Formula, Symmetry, System, Method, Remark, Result
Sr2HfNbO6, P4/mmm, -, DFT-LDA, -, density of states N(E) averaged over approximately EF ± 0.2 eV 0.233 states/eV per atom
zirconium thallium carbide MAX phase, -, -, r2SCAN meta-GGA, -, per-axis rms displacement of Zr atoms from equilibrium at 298 K 0.058 Å; per-axis rms displacement of Tl atoms from equilibrium at 298 K 0.088 Å; per-axis rms displacement of C atoms from equilibrium at 298 K 0.068 Å
LiScAlBiO6, R3, -, GGA-PBEsol, -, electron effective mass 0.42 m0
hexagonal La₃NbS₅, "P6₃/mcm, #193", -, r²SCAN+rVV10, -, density 5.57 g/cm3; energy relative to competing phases 126 meV/atom; cohesion energy 6.00 eV per atom; D(EF) 0.65 per eV per atom
tetragonal CaCo₂SiB, "I4mm, #107", -, r2SCAN meta-GGA, "metallic, and in good metals electrons carry most of the heat", B/G 1.20; vl 6.18 km s⁻¹; transverse sound velocity 3.88 km s⁻¹; average acoustic velocity 4.27 km s⁻¹; T_Debye 532 K; minimum lattice thermal conductivity κ_min 1.4 W/m·K
Zr2Pd2Ag2InAl, P-4m2, -, r2SCAN meta-GGA, -, reflectance at 450 nm 37 %; reflectance at 550 nm 42 %; reflectance at 633 nm 44 %; reflectance at 650 nm 45 %
orthorhombic MgHg₄SeTe₄, "Imm2, #44", at 2 GPa, r²SCAN+rVV10, -, atomic volume 31.7 Å^3/atom
orthorhombic ZrCuSi, "Pnma, #62", -, vdW-DF-cx, doubtful: it includes the strain energy of another functional's geometry, ΔHf -0.70 eV per atom